crystal; symmetry; functional; result
manganese pyrovanadate; Fdd2; r2SCAN+U; "unit-cell volume 1159 Å³; number of atoms in the cell 88; volume per atom 13.17 Å³"
Cd2HgSeS2; Imm2; r2SCAN+D3(BJ); "unit cell volume (12 atoms) 315.5 Å³; volume per atom 26.29 Å³"
Cu3Au-type MnPt3; -; DFT-PBEsol; "volume of the unit cell 58.05 Å³; number of atoms in the cell 4"
Ca2Pb2TeS3; I4/mmm; DFT-HSE06; "unit cell volume 436.5 Å³; number of formula units Z 2"
CuHg2InSe4; Cm; r2SCAN+rVV10; "unit cell volume 423.0 Å³; number of formula units Z 2"
ordered Mg0.6Zn0.4Te; I-4m2; DFT-PBEsol; "unit cell volume 622.6 Å³; number of atoms in the cell 20"
BaMgN12; F222; r2SCAN+D4+SOC; "unit-cell volume (56 atoms) 777.8 Å³; volume per atom 13.89 Å³"
NaKPdC2; P3m1; DFT-r2SCAN; "unit cell volume 106.8 Å³; number of formula units Z 1; volume per atom 21.35 Å³"
scheelite strontium tungstate; -; PET-MAD-S 1.6 (machine-learned potential); conventional cell volume (Z = 4) 351.3 Å³
Cu2TiCl6; P-1; r2SCAN+rVV10; conventional cell volume (9 atoms) 188.4 Å³
In2Te5; I4/m; PW91; "unit cell volume (14 atoms) 502.0 Å³; volume per atom 35.86 Å³"
TiNb2WC4; R3m; DFT-PBEsol; "unit cell volume (hexagonal axes) 252.7 Å³; number of atoms in the cell 24"
Lu5Sn3; P63/mcm; PET-OMATPES (a learned potential that was trained on r2SCAN), at its own relaxed structure and not DFT's; "unit cell volume 418.1 Å³; number of atoms in the cell 16"
ordered Zr0.5Ti0.5O2; I-4m2; AM05; "cell volume V 153.8 Å³; number of atoms in the cell 12"
TaBeB; P63/mmc; DFT-r2SCAN; "volume of the unit cell 59.22 Å³; number of formula units Z 2"
Nb2SC; Imm2; DFT-PBEsol; "volume of the unit cell 105.5 Å³; number of atoms in the cell 8"
Cs3ZnBr5; I4/mcm; DFT-PBEsol; volume of the conventional unit cell (Z = 4) 1363 Å³
AlInGaSb3; P1; DFT-r2SCAN; "unit-cell volume 372.5 Å³; number of formula units Z 2; volume per atom 31.04 Å³"
Ge2ZrSiO6; Pmm2; DFT-r2SCAN; "cell volume 123.5 Å³; number of formula units Z 1; volume per atom 12.35 Å³"
NaY2Zn8In; Pmm2; DFT-PBE; "volume of the unit cell 234.0 Å³; number of atoms in the cell 12"
InAlB2Sb2P2; Pmm2; r2SCAN+SOC; "unit-cell volume 159.9 Å³; number of formula units Z 1; volume per atom 19.98 Å³"
Cs6OTe2; P-3m1; DFT-PBEsol; "volume of the unit cell 368.5 Å³; number of formula units Z 1"
magnesium tantalate; P-31m; DFT-r2SCAN; "conventional cell volume 104.8 Å³; number of atoms in the cell 9; volume per atom 11.64 Å³"
Ti2TaCo6Al3; Pmm2; DFT-PBEsol; "volume of the conventional unit cell (Z = 1) 148.6 Å³; volume per atom 12.39 Å³"